Task: estimate the LDA result for Sc3InO4Cl2Br2 [#42].
Answer: mixing energy relative to Sc2O2ClBr and In2O2ClBr in the Pmm2 structure 22.95 meV per atom